DFT results

Formula; Space group; Case; Theory; Remark; Result
RuZn2Ga; P2_1/m; -; r²SCAN; -; resistivity times mean free path along worst axis 34.8 ×10⁻¹⁶ Ω m²
Ca4PbS5; C2/m; -; r²SCAN; -; "hole mass (at 15° from c) 1.4 m_e; hole mass (at 15° from the normal to the bc plane) 1.8 m_e; hole mass (along b) 3.1 m_e"
CsAgCu2Se2; C2/m; -; r²SCAN+rVV10; -; "energy above hull 74 meV/atom; cohesive energy 3.42 eV/atom; density 4.91 g/cm³"
NbHSeS; R3m; -; r²SCAN+rVV10; -; band centre from the valence band top (filled shells, S 3p) -2.72 eV
(0 1 1) Hg3AlSn2F9 surface; C2/m; -; r²SCAN; perhaps lowered by a distortion; surface energy 0.17 J/m²
Mg3Ru3Ge2Si; P-62m; -; r²SCAN; -; "nearest neighbours (Ru–Si) 2.43 Å; nearest neighbours (Ru–Ge) 2.58 Å; nearest neighbours (Mg–Si) 2.65 Å"
Cu2CdGeS2Te2; Fmm2; -; PET-OMat-S (machine-learned potential); -; "shear modulus (Hill average) 21.39 GPa; Young's modulus (Hill average) 56.62 GPa; Poisson's ratio (Hill average) 0.323; longitudinal speed of sound in a polycrystal 3.923 km/s; transverse speed of sound in a polycrystal 2.005 km/s; elastic Debye temperature 229.8 K"
ε-FeSi-type nickel monosilicide; -; -; TPSS; doubtful: the average over energy may be far from the value at the Fermi level itself, and can even change the other way; density of states within about 0.2 eV of the Fermi level 0.328 states/eV per atom
Y6Si2Te3S; C2/m; -; r²SCAN+rVV10; -; states at the Fermi level 0.33 per eV per atom
LiAgP2; Cc; -; r²SCAN; -; "energy above hull 82 meV/atom; cohesive energy 3.08 eV/atom; density 4.10 g/cm³"
Te3SeO8; P-1; chlorine substituting for oxygen (ClO), atomic position 2i: 0.32, 0.36, 0.07; r²SCAN+rVV10 with HSE06 band edges; further charges may be stable; "transition level above valence band (+3/+1) 0.82 eV; transition level below conduction band (+3/+1) 3.14 eV; transition level above valence band (+1/0) 2.21 eV; transition level below conduction band (+1/0) 1.75 eV; transition level above valence band (0/-1) 2.40 eV; transition level below conduction band (0/-1) 1.57 eV"
In8C; P4_2/mcm; -; r²SCAN; -; computed band gap 0.00 eV